Simulation summary

| Crystal | Method | Valence band discontinuity ΔE_v (positive if higher in the first layer) [eV] | Theoretical band gap E_g of the first layer [eV] | Theoretical band gap E_g of the second layer [eV] |
|---|---|---|---|---|
| interface of KTaxNb1−xO3 (x = 0.5) with SrHfxTi1−xO3 (x = 0.25), coherently strained to (001)-oriented SrHf0.25Ti0.75O3 | a dielectric-dependent hybrid+SOC | -0.114 | 3.337 | 3.691 |
| SrHfO3/BaHf0.5Ti0.5O3 on SrHfO3(001) | a dielectric-dependent hybrid+SOC | -0.461 | 6.437 | 4.214 |